Computed values

At the HSE06+SOC level, Ag2HgSiTe4 (I-42m, #121) shows an a-axis electrical conductivity per relaxation time σ/τ of the undoped material at 300 K of 7.3e-05 ×10¹⁸ per Ω m s, an a-axis electrical conductivity per relaxation time σ/τ of the undoped material at 600 K of 0.024 ×10¹⁸ per Ω m s, an a-axis electrical conductivity per relaxation time σ/τ of the undoped material at 900 K of 0.24 ×10¹⁸ per Ω m s, an intrinsic c-axis conductivity per unit relaxation time (σc/τ) at T = 300 K of 6.1e-05 ×10¹⁸ per Ω m s, an intrinsic c-axis conductivity per unit relaxation time (σc/τ) at T = 600 K of 0.019 ×10¹⁸ per Ω m s and an intrinsic c-axis conductivity per unit relaxation time (σc/τ) at T = 900 K of 0.17 ×10¹⁸ per Ω m s.
At the r2SCAN+SOC level, Y2SnTe4 (C2/m) (remark: The undoped crystal's own electrons and holes change the coefficient by 10 μV/K or more up to 10¹⁸ per cm³ at 600 K and up to 10¹⁹ at 900 K, and the second set's often at heavier doping and lower temperature too. Those values, of which some even have their sign reversed, hang on the gap, and on giving electrons and holes the same relaxation time. r2SCAN usually makes a gap too narrow. HSE06 gives these bands a gap of 0.77 eV) shows an electrical conductivity divided by relaxation time (undoped, third-best conducting axis, 300 K) of 3.8e-05 ×10¹⁸ per Ω m s, an electrical conductivity divided by relaxation time (undoped, third-best conducting axis, 600 K) of 0.026 ×10¹⁸ per Ω m s and an electrical conductivity divided by relaxation time (undoped, third-best conducting axis, 900 K) of 0.28 ×10¹⁸ per Ω m s.